C10H18Cl4N4O2W (space group C2/c)
functional: r2SCAN+rVV10
modulus of the W atomic spin moment with SO coupling: 0.92 μ_B

CuP2Se (space group Pbca), Cl on Se's site, in the growth that favours it most
functional: r2SCAN+rVV10 with HSE06 band edges
remark: further charges may be stable
E_form (EF at midgap): 0.78 eV

Al4CN2O (space group I-42m), neutral antisite nitrogen on the carbon sublattice, 40 atoms/cell
functional: r2SCAN+D4
remark: doubtful
net spin magnetic moment per cell: 0.407 μ_B
maximum local spin moment: 0.003 μ_B

Ba2Sb7I (space group P213), interstitial H
functional: the study of a defect (r2SCAN, against HSE06's band edges)
defect formation energy (DFE) with EF at the center of the band gap, under defect-favoring growth conditions: 1.55 eV
formation energy of H_i⁺ at the VBM: 0.74 eV

AgPN2 (space group I-42d)
functional: r2SCAN
position of the strongest Raman peak: 510 cm^-1
area fraction of the most intense Raman line in per cent: 75
scattering efficiency per unit path length and solid angle of the strongest Raman peak: 150 ×10⁻⁹ per cm per sr
total Raman scattering efficiency: 200 ×10⁻⁹ per cm per sr
isotropic average of the electronic dielectric tensor: 5.52

Cu2HgGeS4(001) on a GaP(110) substrate, fit 2
functional: r2SCAN+rVV10 with HSE06 band edges
VBM of Cu2HgGeS4 relative to GaP: 0.851 eV
CBM of Cu2HgGeS4 relative to GaP: -0.279 eV

MnFe2Co (space group I4/mmm)
functional: r2SCAN
C11: 205 GPa
C12: 146 GPa
C13: 108 GPa
C33: 230 GPa
C44: 131 GPa
C66: 156 GPa

K2ZnF4 (space group I4/mmm)
functional: PET-MAD-S 1.6 (machine-learned potential)
average lattice thermal conductivity at room temperature: 2.144 W/(m·K)
basal-plane (⊥ c) lattice thermal conductivity at room temperature: 2.337 W/(m·K)
lattice thermal conductivity in the c direction at room temperature: 1.759 W/(m·K)
directionally averaged lattice thermal conductivity at room temperature without isotope scattering: 2.148 W/(m·K)

C11H8CdClN3S (space group P-1)
functional: r2SCAN+rVV10 shifted to the HSE06 gap
RI at 589 nm (vibration direction 20° from a): 1.72
refractive index at 589 nm at 18° to the c axis: 1.91
n(589 nm) at 37° from the b axis: 2.16

BaZnP2O7 (barium zinc pyrophosphate) (space group P-1), hydrogen interstitial, in the growth limit that most favours this defect
functional: r2SCAN with HSE06 band edges
formation energy in the +1 charge state with the Fermi level at the valence band maximum: -2.01 eV
formation energy in the 0 charge state with the Fermi level at the valence band maximum: 3.33 eV
formation energy in the -1 charge state with the Fermi level at the valence band maximum: 6.85 eV

Sc2IrAuGa4 (space group Amm2)
functional: r2SCAN
C_abs/V of a small sphere in water (400–700 nm): 14 μm²/μm³
C_abs/V of a small sphere in water (700–1350 nm): 5.1 μm²/μm³

GaSe2 (space group P1), at 600 K
functional: r2SCAN+rVV10
κL along a: 2.9 W/(m·K)
lattice thermal conductivity along the b axis: 1.2 W/(m·K)
κ_lat (c axis): 1.5 W/(m·K)

C13H14Cl2N2Zn (space group P21/m)
functional: r2SCAN + spin-orbit coupling
VB spin splitting: 0.00 meV
k-linear spin-splitting coefficient of the valence band: 0.00 eV Å
CB spin splitting: 0.00 meV
linear spin-splitting coefficient of the conduction band: 0.00 eV Å

CeIr2B2C (space group I4/mmm)
functional: r2SCAN
EFG asymmetry (B): 0.00

Fr3AlH6 (space group Fm-3m)
functional: r2SCAN
V/N: 20.6 Å3/atom

Ca0.25Sr0.75SnO3 (space group Pnma), random alloy
functional: r2SCAN
mixing energy: 8.0 meV per atom
Ω (regular solution model): 0.213 eV per shared site
D_calc: 6.17 g cm⁻³
volume in excess of the Vegard's law prediction: 0.2 %